- ordered Cd0.25Zn0.75S0.25Te0.75 (Pm): PET-OMat-S (machine-learned potential) unit cell volume (16 atoms) 457.3 Å³
- BeCN2 (I-42d): PBEsol conventional cell volume (32 atoms) 299.1 Å³
- NaCu3S2 (C2/m): r2SCAN+rVV10 unit cell volume 382.6 Å³, number of formula units Z 4
- Ba2AlSbS5 (Pnma): HSEsol cell volume V 948.6 Å³, number of formula units Z 4, volume per atom 26.35 Å³
- Sc5Ga2Bi (I4/mcm): r²SCAN cell volume V 703.7 Å³, number of formula units Z 4
- Nb2Ti4Co3 (P-3m1): SevenNet-l3i5 (machine-learned potential) unit cell volume 130.6 Å³, number of formula units Z 1
- β-NaFeO2-type MgSiN2: r2SCAN+rVV10 unit-cell volume 169.0 Å³, number of formula units Z 4
- AuAl2S3I (Cm): PBEsol cell volume 327.8 Å³, number of formula units Z 2, volume per atom 23.41 Å³
- CsLiBr2 (P4/nmm): revPBE+D3(BJ) unit-cell volume 268.5 Å³, number of formula units Z 2
- KCdCO3F (P-6m2): r²SCAN unit-cell volume (7 atoms) 98.06 Å³
- PdSi (P4/nmm): TM volume of the unit cell (Z = 2) 55.53 Å³, volume per atom 13.88 Å³
- SnSi3 (R3m): PET-MAD-S 1.6 (machine-learned potential) cell volume (hexagonal axes) 282.6 Å³, number of formula units Z 3, volume per atom 23.55 Å³
- MoNi9Si2 (P4/mmm): r²SCAN volume of the conventional unit cell 129.8 Å³, number of atoms in the cell 12
- Ga2STe2 (Imm2): r²SCAN volume of the conventional unit cell (Z = 2) 291.8 Å³
- Mg2RuAl (P6_3/mmc): PBEsol cell volume V (Z = 2) 138.9 Å³
- LiSbF6 (R-3): r²SCAN unit-cell volume (hexagonal axes, 24 atoms) 305.3 Å³
- Cs2FeO2F (C222_1): PBE cell volume 607.4 Å³, number of atoms in the cell 24
- CsCeCdSe3 (Cmcm): HSE06 cell volume V 827.5 Å³, number of formula units Z 4
- CaLaPdAu (F-43m): r2SCAN+SOC conventional cell volume 386.5 Å³, number of atoms in the cell 16, volume per atom 24.16 Å³
- Ni12Be5AlSi6 (P3): r²SCAN conventional cell volume 246.2 Å³, number of atoms in the cell 24
- PtNi2Cu4 (R3m): EAM (force field) unit cell volume (hexagonal axes, Z = 3) 249.3 Å³
- SeBr2 (Pnn2): r2SCAN+D4 volume of the unit cell (6 atoms) 187.5 Å³
- TiMoNi6 (P-6m2): PBEsol volume of the conventional unit cell (8 atoms) 90.96 Å³
- Cu3VSe2Te2 (R3m): MACE-MPA-0 (machine-learned potential) cell volume V (hexagonal axes, Z = 6) 1178 Å³
- Ta5Mo (Cmmm): PBEsol conventional cell volume 206.6 Å³, number of formula units Z 2
- ScAgSe2 (P2_12_12_1): r²SCAN volume of the conventional unit cell (Z = 4) 357.2 Å³
- ScBiAl2O6 (P-3m1): PBE cell volume 118.1 Å³, number of formula units Z 1
- ordered W0.5Mo0.5Te2 (P-6m2): optB88-vdW unit cell volume (6 atoms) 159.8 Å³
- PbB2SeS3 (C2): WC unit cell volume 271.2 Å³, number of formula units Z 2
- Be2AsN3 (Imm2): HSE06 unit cell volume 102.0 Å³, number of formula units Z 2, volume per atom 8.500 Å³
- Ce2Hf2O5S2 (I4/mmm): r²SCAN volume of the conventional unit cell 384.6 Å³, number of atoms in the cell 22
- ScAuSe2 (R-3m): vdW-DF2 volume of the conventional unit cell (hexagonal axes) 346.3 Å³, number of formula units Z 3